Computed values

r2SCAN meta-GGA predicts that Ga$_3$AlN$_4$(010) (Pmn2$_1$) has a specific surface energy of 1.89 J m⁻².
GGA-PBEsol predicts that In$_2$VO$_5$(001) (Cmcm) (15.4 Å thick layer) has a specific surface energy of 0.69 J m⁻².
r2SCAN+rVV10 gives YAgBi$_2$(104) (P4/nmm) a specific surface energy of 0.81 J m⁻².
r2SCAN meta-GGA gives BaAuSb(10-13) (P6$_3$/mmc) a specific surface energy of 0.66 J m⁻².
EAM (force field) predicts that Cu$_5$Al$_4$(110) (I4/mmm) (22.2 Å thick layer) has a specific surface energy of 1.24 J m⁻².
r2SCAN meta-GGA predicts that Tm$_2$CdIn$_5$(113) (P4/mmm) has a specific surface energy of 0.92 J m⁻².
r2SCAN+rVV10 gives CuCdAlTe$_3$(001) (I-42d) a specific surface energy of 0.55 J m⁻².
r2SCAN meta-GGA predicts that Tl$_2$Pt$_2$O$_7$ pyrochlore(331) (remark: may be polar) has a specific surface energy of 1.67 J m⁻².
r2SCAN meta-GGA gives the (001) surface of Hg3BeS4 (I-42m) a specific surface energy of 0.29 J m⁻².
r2SCAN meta-GGA predicts that Sc$_2$Zr$_3$N$_4$(10-13) (P-3m1) has a specific surface energy of 1.45 J m⁻².
SevenNet-0 (machine-learned potential) gives Nb$_6$Cr$_7$(10-11) (R-3m) (12.5 Å thick layer) a specific surface energy of 2.85 J m⁻².
r2SCAN meta-GGA gives Mn$_5$Ge$_3$(10-12) (P6$_3$/mcm) (terminated by Ge over Mn) a specific surface energy of 1.15 J m⁻².